Calculations on valence-band holes in ilmenite-type magnesium metastannate with HSE06 + SOC yield an absolute Seebeck coefficient S(T = 300 K) at doping level N = 1e+18 cm⁻³ of 745 μV/K, an absolute Seebeck coefficient S(T = 300 K) at doping level N = 1e+19 cm⁻³ of 547 μV/K, an absolute Seebeck coefficient S(T = 300 K) at doping level N = 1e+20 cm⁻³ of 350 μV/K and an absolute Seebeck coefficient S(T = 300 K) at doping level N = 1e+21 cm⁻³ of 168 μV/K.
Calculations on holes in Na2CS3 (space group C2/c) with HSE06 + SOC yield an absolute Seebeck coefficient S(T = 300 K) at doping level N = 1e+18 cm⁻³ of 656 μV/K, an absolute Seebeck coefficient S(T = 300 K) at doping level N = 1e+19 cm⁻³ of 458 μV/K, an absolute Seebeck coefficient S(T = 300 K) at doping level N = 1e+20 cm⁻³ of 260 μV/K and an absolute Seebeck coefficient S(T = 300 K) at doping level N = 1e+21 cm⁻³ of 72 μV/K.